DFT-r2SCAN run on NaCa2ReO6 (space group P21/c) finished: energy above the convex hull = 0.0 meV atom⁻¹, crystal binding energy relative to isolated atoms = 5.51 eV/atom, density = 5.15 g/cm^3, formation energy with SOC = -2.518 eV/atom
DFT-r2SCAN run on Ac₂NaCsO₄ (space group Cmcm) finished: energy above the convex hull = 37 meV atom⁻¹, crystal binding energy relative to isolated atoms = 5.25 eV/atom, density = 6.81 g/cm^3, formation energy with SOC = -2.727 eV/atom
r2SCAN+rVV10 run on MgSb₂S₄ (space group C2/m) finished: energy above the convex hull = 9 meV atom⁻¹, crystal binding energy relative to isolated atoms = 3.52 eV/atom, density = 3.64 g/cm^3, formation energy with SOC = -0.698 eV/atom
DFT-r2SCAN run on AgCa₂SbO₆ (space group P2₁/m) finished: energy above the convex hull = 51 meV atom⁻¹, crystal binding energy relative to isolated atoms = 4.62 eV/atom, density = 5.27 g/cm^3, formation energy with SOC = -1.955 eV/atom
r2SCAN+rVV10 run on C₁₃H₁₈O₃ (space group P2₁) finished: energy above the convex hull = 161 meV atom⁻¹, crystal binding energy relative to isolated atoms = 4.67 eV/atom, density = 1.34 g/cm^3
DFT-r2SCAN run on NpTa4O12 (space group I4/mmm) finished: energy above the convex hull = 52 meV atom⁻¹, crystal binding energy relative to isolated atoms = 7.28 eV/atom, density = 8.23 g/cm^3, formation energy with SOC = -3.140 eV/atom
DFT-r2SCAN run on PtRb₄Si₂O₇ (space group P-1) finished: energy above the convex hull = 2 meV atom⁻¹, crystal binding energy relative to isolated atoms = 4.92 eV/atom, density = 4.41 g/cm^3, formation energy with SOC = -2.213 eV/atom
DFT-r2SCAN run on Cu₂Bi₂O₂SeS (space group P4mm) finished: energy above the convex hull = 0.0 meV atom⁻¹, crystal binding energy relative to isolated atoms = 3.68 eV/atom, density = 8.54 g/cm^3, formation energy with SOC = -0.636 eV/atom
r2SCAN+rVV10 run on Nb₂Tl₄S₁₁ (space group P-1) finished: energy above the convex hull = 0.0 meV atom⁻¹, crystal binding energy relative to isolated atoms = 4.00 eV/atom, density = 5.22 g/cm^3, formation energy with SOC = -0.624 eV/atom
DFT-r2SCAN run on Pd₂Pr₂O₇ (space group Fd-3m) (remark: 4f levels left out) finished: energy above the convex hull = 0.0 meV atom⁻¹, density = 7.06 g/cm^3
r2SCAN+rVV10 run on AgSCl (space group Cm) finished: energy above the convex hull = 63 meV atom⁻¹, crystal binding energy relative to isolated atoms = 2.91 eV/atom, density = 4.28 g/cm^3
DFT-r2SCAN run on PuCaBa₂O₆ (space group C2/m) finished: energy above the convex hull = 0.0 meV atom⁻¹, crystal binding energy relative to isolated atoms = 5.77 eV/atom, density = 6.76 g/cm^3, formation energy with SOC = -3.180 eV/atom; vs experiment: PuCaBa2O6 (phase not stated): formation enthalpy = -3067.5 kJ/mol (single crystal, 298.15 K)
DFT-r2SCAN run on CoTaGe (space group F-43m) finished: energy above the convex hull = 0.0 meV atom⁻¹, crystal binding energy relative to isolated atoms = 5.99 eV/atom, density = 11.43 g/cm^3, formation energy with SOC = -0.471 eV/atom
r2SCAN+U run on K₂Cu₃ZnP₃O₁₂F (space group P2₁/m) finished: energy above the convex hull = 0.0 meV atom⁻¹, density = 3.83 g/cm^3
r2SCAN+rVV10 run on GaInBa₂Se₅ (space group Cmc2₁) finished: energy above the convex hull = 30 meV atom⁻¹, crystal binding energy relative to isolated atoms = 4.12 eV/atom, density = 5.53 g/cm^3
DFT-r2SCAN run on PdAgKF₆ (space group P312) finished: energy above the convex hull = 38 meV atom⁻¹, crystal binding energy relative to isolated atoms = 3.30 eV/atom, density = 3.90 g/cm^3
DFT-r2SCAN run on PtPdK₂O₄ (space group Amm2) finished: energy above the convex hull = 54 meV atom⁻¹, crystal binding energy relative to isolated atoms = 3.88 eV/atom, density = 4.86 g/cm^3, formation energy with SOC = -1.040 eV/atom
r2SCAN+U+rVV10 run on CoPbCs₂Br₆ (space group C2/m) finished: energy above the convex hull = 40 meV atom⁻¹, density = 4.79 g/cm^3, formation energy with SOC = -1.318 eV/atom
DFT-r2SCAN run on TaRaF₇ (space group P2₁/m) finished: energy above the convex hull = 12 meV atom⁻¹, crystal binding energy relative to isolated atoms = 5.55 eV/atom, density = 6.50 g/cm^3, formation energy with SOC = -3.815 eV/atom
r2SCAN+U run on Fe₄P₇O₂₄ (space group P-1) finished: energy above the convex hull = 29 meV atom⁻¹, density = 3.09 g/cm^3
r2SCAN+U+rVV10 run on Na4FeI6F (space group F-43m) finished: energy above the convex hull = 186 meV atom⁻¹, density = 3.22 g/cm^3, formation energy with SOC = -1.157 eV/atom
r2SCAN+U run on RuNiLaSrO₆ (space group Pc) finished: energy above the convex hull = 0.0 meV atom⁻¹, density = 6.58 g/cm^3
r2SCAN+U+rVV10 run on RbPbMnBr5 (space group C2/c) finished: energy above the convex hull = 74 meV atom⁻¹, density = 4.22 g/cm^3, formation energy with SOC = -1.282 eV/atom
r2SCAN+rVV10 run on SnGaAgS₄ (space group I-4) finished: energy above the convex hull = 37 meV atom⁻¹, crystal binding energy relative to isolated atoms = 3.68 eV/atom, density = 4.26 g/cm^3, formation energy with SOC = -0.539 eV/atom